Calculated properties

PtGeTe (space group Pmn21) | PBEsol | unit cell volume 127.5 Å³ | number of atoms in the cell 6
Al2Cu2IrPtTi2 (space group P-4m2, no. 115) | SCAN | unit cell volume (Z = 1) 110.2 Å³